compound	space group	functional	result
La4Al4SeS	C2/m	PET-MAD-S 1.6 (machine-learned potential)	cell volume 530.0 Å³; number of formula units Z 2
NaMnBr3	R-3	r²SCAN+U+rVV10	unit cell volume (hexagonal axes, Z = 6) 813.0 Å³
PrVSb3	Pbcm	PBE	conventional cell volume 509.4 Å³; number of formula units Z 4; volume per atom 25.47 Å³
PtZn7Ge8As12P4	P1	r²SCAN	unit cell volume 698.9 Å³; number of formula units Z 1
Nb6RhPt	Pm-3	r²SCAN	unit cell volume (Z = 1) 137.2 Å³
Ag12In3Sn	P4/mmm	TM	unit-cell volume 286.4 Å³; number of formula units Z 1; volume per atom 17.90 Å³
SnPb3Cl8	Cm	PBEsol	cell volume V 686.1 Å³; number of formula units Z 2; volume per atom 28.59 Å³
In3NP2	P3m1	r²SCAN	unit cell volume 265.7 Å³; number of formula units Z 2
Zn3CdAs4P4	P1	LDA	unit-cell volume 237.9 Å³; number of atoms in the cell 12
CsCO3	R-3c	SevenNet-0 (machine-learned potential)	unit cell volume (hexagonal axes) 721.6 Å³; number of atoms in the cell 30; volume per atom 24.05 Å³
Ga3Fe5N	I4mm	PBEsol	unit cell volume (18 atoms) 195.6 Å³
Sr2SbBr	I4_1/amd	HSE06	volume of the unit cell 588.6 Å³; number of formula units Z 4; volume per atom 36.79 Å³
wurtzite AlN	P63mc	PBE	volume of the unit cell 42.58 Å³; number of atoms in the cell 4
IrPtPd2Si4	Pm	PBE	cell volume V (8 atoms) 119.9 Å³
TlGaSeTe	R3m	PET-OMAD-S+D3(BJ) (machine-learned potential)	volume of the conventional unit cell (hexagonal axes, Z = 3) 334.9 Å³; volume per atom 27.91 Å³
Ru5Ir	R32	PBEsol	volume of the unit cell (hexagonal axes) 241.8 Å³; number of atoms in the cell 18; volume per atom 13.43 Å³